Within DFT (r2SCAN), an interstitial hydrogen atom in ReCoNi12Zn2 (P4/mmm, no. 123) is found to have a binding energy (BE) of one additional H atom of 0.04 eV, a relaxation volume Ω_rel of an interstitial hydrogen atom of 2.1 Å^3, a change in total magnetization of the cell upon insertion of one H atom of -0.60 Bohr magnetons and a net moment loss −ΔM on addition of one H atom of 0.60 Bohr magnetons.